DFT results

* Pd14NbZr in #123: r²SCAN optical absorption per unit volume of a small spherical particle in water between 400 and 700 nm 11 μm²/μm³, optical absorption per unit volume of a small spherical particle in water between 700 and 1350 nm 4.0 μm²/μm³
* CaNi2As2 in P-3m1: r²SCAN optical absorption per unit volume of a small spherical particle in water between 400 and 700 nm 33 μm²/μm³, optical absorption per unit volume of a small spherical particle in water between 700 and 1350 nm 8.0 μm²/μm³
* Sc4SbAs2Se in #10: r²SCAN optical absorption per unit volume of a small spherical particle in water between 400 and 700 nm 12 μm²/μm³, optical absorption per unit volume of a small spherical particle in water between 700 and 1350 nm 6.8 μm²/μm³
* La3Sb in Pm-3m: r2SCAN+rVV10 optical absorption per unit volume of a small spherical particle in water between 400 and 700 nm 25 μm²/μm³, optical absorption per unit volume of a small spherical particle in water between 700 and 1350 nm 3.9 μm²/μm³
* inverse Heusler GaRhMn2: r²SCAN optical absorption per unit volume of a small spherical particle in water between 400 and 700 nm 13 μm²/μm³, optical absorption per unit volume of a small spherical particle in water between 700 and 1350 nm 7.9 μm²/μm³
* Al3Pt2Y in #12: r²SCAN optical absorption per unit volume of a small spherical particle in water between 400 and 700 nm 26 μm²/μm³, optical absorption per unit volume of a small spherical particle in water between 700 and 1350 nm 4.5 μm²/μm³
* CuAsTe in #62: r²SCAN optical absorption per unit volume of a small spherical particle in water between 400 and 700 nm 13 μm²/μm³, optical absorption per unit volume of a small spherical particle in water between 700 and 1350 nm 5.7 μm²/μm³
* YCo4Zn in F-43m: r²SCAN optical absorption per unit volume of a small spherical particle in water between 400 and 700 nm 18 μm²/μm³, optical absorption per unit volume of a small spherical particle in water between 700 and 1350 nm 4.2 μm²/μm³
* Au5Ba6P in #71: r²SCAN optical absorption per unit volume of a small spherical particle in water between 400 and 700 nm 26 μm²/μm³, optical absorption per unit volume of a small spherical particle in water between 700 and 1350 nm 12 μm²/μm³
* Ag3Ba2P4 in #72: r²SCAN optical absorption per unit volume of a small spherical particle in water between 400 and 700 nm 9.3 μm²/μm³, optical absorption per unit volume of a small spherical particle in water between 700 and 1350 nm 6.7 μm²/μm³
* In6MgSr in #38: r²SCAN optical absorption per unit volume of a small spherical particle in water between 400 and 700 nm 11 μm²/μm³, optical absorption per unit volume of a small spherical particle in water between 700 and 1350 nm 2.6 μm²/μm³
* Mo6CdSe8 in #148: r²SCAN optical absorption per unit volume of a small spherical particle in water between 400 and 700 nm 8.3 μm²/μm³, optical absorption per unit volume of a small spherical particle in water between 700 and 1350 nm 2.9 μm²/μm³
* In2VTi3 in #164: r²SCAN optical absorption per unit volume of a small spherical particle in water between 400 and 700 nm 13 μm²/μm³, optical absorption per unit volume of a small spherical particle in water between 700 and 1350 nm 4.4 μm²/μm³
* ZnRuSc in #107: r²SCAN optical absorption per unit volume of a small spherical particle in water between 400 and 700 nm 9.5 μm²/μm³, optical absorption per unit volume of a small spherical particle in water between 700 and 1350 nm 4.2 μm²/μm³
* Sn3Ni2Ca2 in #12: r²SCAN optical absorption per unit volume of a small spherical particle in water between 400 and 700 nm 18 μm²/μm³, optical absorption per unit volume of a small spherical particle in water between 700 and 1350 nm 6.5 μm²/μm³
* ZnNiNb in #189: r²SCAN optical absorption per unit volume of a small spherical particle in water between 400 and 700 nm 11 μm²/μm³, optical absorption per unit volume of a small spherical particle in water between 700 and 1350 nm 3.7 μm²/μm³